Calculated properties

When LiGe₄P₃ (space group No. 38) is calculated with PBE, the density is 3.76 g/cc, the energy relative to competing phases is 45 meV/atom, the E_coh is 3.50 eV per atom and the density of states at the Fermi level is 0.049 per eV per atom.
When BaPb(CO3)2 (space group Pmm2) is calculated with DD-r2SCANH with spin-orbit coupling, the DD-r2SCANH minimum direct gap minus fundamental gap is 0.33 eV.
When Al2SeS (space group P-6m2) (+1.6% biaxial strain in the (0001) plane, other dimensions held) is calculated with PBEsol, the computed min. direct gap is 1.934 eV.
When ScInN2 (space group P4/nmm) (2 + 2 superlattice) is calculated with PET-OMat-S (machine-learned potential), the incompressibility is 177 GPa.
When CdZnS₂ (space group No. 115) is calculated with Stillinger-Weber (force field), the lowest zone-center optical phonon frequency (negative if imaginary) is 131.6 1/cm.
When IrCu2Al3 (space group P4/mmm) is calculated with r²SCAN, the computed band gap E_g is 0.0 eV.
When Ba₃Sb₂ (space group No. 164) is calculated with PBE, the enthalpy of formation is -1.0 eV per atom. In the lab, Ba3Sb2 (phase not stated) shows a formation enthalpy of -175 kcal/mol, or -1.518 eV/atom (298 K).
We ran PBEsol on chalcopyrite CuInTe₂ and found that its lattice parameter a is 6.182 Å, its unit-cell edge length c is 12.39 Å, its density is 6.079 g/cc, its mean nearest-neighbor separation is 2.620 Å and its mean interatomic distance between indium and its 4 nearest neighbouring atoms is 2.817 Å. Experimentally, it has a = 6.179, c = 12.365 Å (chalcopyrite, 298 K) and a density of 6.1 g/cm³ (chalcopyrite).